Within DFT (r2SCAN), rhombohedral Pt₂La₃ (space group R-3) is found to have a colour CIELAB (L*) of 79, a colour CIELAB (a*) of 0.00, a colour CIELAB (b*) of 18 and a colour CIELAB (C*) of 18.